Calculated properties

Within r2SCAN, harmonic, Zn$_2$PtSc$_3$ [P-3m1, trigonal] (element: Pt) is found to have a root-mean-square displacement of Pt along one axis at 298 K by r2SCAN of 0.109 Å.